Fe-Co compound Fe7Co (Im-3m, cubic), (110)-oriented surface
functional: DFT (r2SCAN)
r2SCAN-calculated oxygen adsorption energy ΔE_O: -1.142 eV

Zr5NbC6 (C2/m), (10-1) surface, slab: large
functional: DFT (r2SCAN)
r2SCAN-calculated oxygen adsorption energy ΔE_O: -0.22 eV
DFT-r2SCAN OH adsorption energy: -0.36 eV
E_ads(O) − E_ads(OH) (r²SCAN): 0.14 eV

silver gold telluride (AgAuTe4) (P2/c, monoclinic), (10-2)-oriented surface, slab: large
functional: DFT (r2SCAN)
r2SCAN-calculated oxygen adsorption energy ΔE_O: 1.348 eV
DFT-r2SCAN OOH adsorption energy: 3.68 eV
E_ads(O) − E_ads(OOH) (r²SCAN): -2.33 eV